Calculated properties

Calculations on the In4P3Sb(11-20) surface (No. 160) (d_slab = 8.5 Å) with DFT-PBEsol yield a specific surface energy of 0.5 J m⁻².
Calculations on the Ba2In(100) surface (No. 62) (d_slab = 15.7 Å) with vdW-DF-cx (remark: doubtful: it includes the strain energy of another functional's geometry) yield a specific surface energy of 0.8 J m⁻².
Calculations on the Cs3NaCd4Te6(001) surface (No. 22) with r2SCAN+rVV10 (remark: may be polar) yield a specific surface energy of 0.7 J m⁻².
Calculations on the (103) surface of Hf2Sn (Pnma) with r2SCAN+rVV10 yield a specific surface energy of 1.9 J m⁻².
With DFT-r2SCAN, we obtain for the La2CuSbS6(11-1) surface (No. 14) (outermost layer a half-occupied layer of S, subsurface La) a specific surface energy of 0.5 J m⁻².
With DFT-r2SCAN, we obtain for the Ca2Hg(102) surface (No. 62) a specific surface energy of 0.6 J m⁻².
With DFT-r2SCAN, we obtain for the (100) surface of Ca4As2S (I-42d) a specific surface energy of 0.7 J m⁻².
Calculations on the (10-1) surface of MgSc5N6 (C2/m) (ending in MgSc5N6 over MgSc5N6) with DFT-r2SCAN yield a specific surface energy of 1.3 J m⁻².
With DFT-r2SCAN, we obtain for the LaNiGe2(131) surface (No. 63) (outermost layer Ni, subsurface Ge) a specific surface energy of 1.1 J m⁻².
Calculations on the Si7C(100) surface (No. 215) with DFT-r2SCAN yield a specific surface energy of 1.3 J m⁻².
Calculations on the Ta8Mo(100) surface (No. 139) with DFT-r2SCAN yield a specific surface energy of 2.7 J m⁻².
With r2SCAN+rVV10, we obtain for the Ga2GeSe(101) surface (No. 122) (remark: may be polar) a specific surface energy of 0.9 J m⁻².
With DFT-r2SCAN, we obtain for the (110) surface of AgCuAl2Te4 (I-4) a specific surface energy of 0.3 J m⁻².
Calculations on the (112) facet of sodium ferrate(IV) (No. 2) (outermost layer O (out of NaO), subsurface Na, Na (out of NaO) and NaFe) with r2SCAN+U yield a specific surface energy of 0.5 J m⁻².
With DFT-r2SCAN, we obtain for the YMnFe4(311) surface (No. 216) a specific surface energy of 1.6 J m⁻².
With r2SCAN+rVV10, we obtain for the HgGeSe(102) surface (No. 11) a specific surface energy of 0.4 J m⁻².